Calculated properties

Crystal; Space group; Functional; Result
MgHfS2; P63/mmc; DFT (r2SCAN); "density 6.42 g/cm³; energy above competing phases 110 meV/atom; cohesive energy 5.07 eV/atom"
ZrO(SO4); P4/nmm; DFT (r2SCAN); volume 12.9 Å³ per atom
CsAuICl2; I4/mmm; hybrid DFT (HSE06); calculated least direct gap 1.91 eV
LiPd2Al; Fm-3m; DFT (r2SCAN); net magnetic moment 0.00 μB per atom